Computed values

Task: estimate the HSE result for NaCr<sub>5</sub>S<sub>8</sub> (Cm, No. 8).
Answer: theoretical lowest direct bandgap 2.28 eV

Q: What does GW (G0W0 from r2SCAN) give for PbFCl-type SmOCl (remark: 4f levels left out)?
A: The theoretical lowest direct bandgap is 7.02 eV, the quasi-particle pole strength at the valence band top is 0.78 and the QP renormalization factor Z<sub>CBM</sub> is 0.85.